According to DFT (r2SCAN), Y8Si3PTe4 (space group R-3m, No. 166) has a density of states within about 0.4 eV of the Fermi level of 0.201 states/eV per atom.
According to DFT (r2SCAN), Pd3Te8 (space group R-3, No. 148) (+2.4% [0001] uniaxial strain) has a density of states within about 0.4 eV of the Fermi level of 0.514 states/eV per atom, an energy relative to the unstrained cell of 3.678 meV/atom and a uniaxial stress, positive in tension of 1.836 GPa.